Simulation summary

DFT-r2SCAN run on Dy2Mn3Si5 (P4/mnc), dilute As solute finished: dissolution energy of arsenic = -0.24 eV, enthalpy of solution of As at saturation = 1.56 eV, As-induced volume change per dopant atom = 5.1 Å3, ΔH_sol(saturation) − ΔH_sol(elemental reference) = 1.80 eV